Simulation summary

Calculations on GaAsO4 (space group I-4) (wavelength: 1064) with crystal optics for second-harmonic generation (r2SCAN's bands, shifted to HSE06's gap) yield a birefringence at a wavelength of 1064 nm of 0.009.

Calculations on NaNbTe2 (space group P-6m2, #187) with an independent-particle absorption spectrum (r2SCAN+rVV10, shifted to G0W0's gap) (remark: on G0W0's gap) yield a birefringence at a wavelength of 1064 nm of 1.833 and a n(1064 nm) of 4.64.

Calculations on monoclinic GeP (space group C2/m) with an independent-particle absorption spectrum (r2SCAN+rVV10, shifted to G0W0's gap) yield a birefringence at a wavelength of 1064 nm of 0.056, a n(1064 nm) of 3.49 and a computed absorption onset relative to the band gap of 0.48 eV.

Calculations on ZnIBr (space group I212121) (wavelength: 1064) with crystal optics for second-harmonic generation (r2SCAN+rVV10's bands, shifted to HSE06's gap) yield a birefringence at a wavelength of 1064 nm of 0.017 and a shortest phase-matched second-harmonic wavelength of 896 nm.